With r2SCAN+rVV10 with HSE06 band edges, we obtain for a sodium chloride (100)/tantalum pentoxide (110) stack a valence band offset Ev(NaCl) − Ev(Ta2O5) of -0.760 eV and a conduction band offset Ec(NaCl) − Ec(Ta2O5) of 1.24 eV.

With r²SCAN, we obtain for Ag2HgSnS4 (I-42m) an average volume per atom of 24.7 Å^3/atom.

With r²SCAN, we obtain for RhPtZnAl (P4mm) a density of states at the Fermi level with spin-orbit coupling of 0.28 per eV per atom and a spin-orbit-corrected cohesive energy E_coh of 4.71 eV atom⁻¹.

Calculations on CaAu2F12 (C2) with HSE06 yield a calculated direct gap Eg^dir of 4.15 eV, a calculated electronic band gap Eg with SOC included of 4.15 eV and a calculated lowest direct energy gap with spin–orbit effects of 4.16 eV.

With r2SCAN+rVV10, we obtain for C2H9N4O4As (Cc) an E_f of -0.63 eV atom⁻¹.

With GGA-PBEsol, we obtain for a (001) slab of Rh2B (≈8-Å-thick layer) an average DOS within approximately ±0.2 eV of the Fermi level of 1.056 states/eV per atom.

With r²SCAN, we obtain for MnCoRuSn (F-43m) an average volume per atom of 14.5 Å^3/atom.

With r²SCAN, we obtain for MgPdF6 (R-3) an axial strain εa (%) at a volume strain of 1% of 0.50 and a percent change in lattice parameter c per 1% change in volume of -0.01.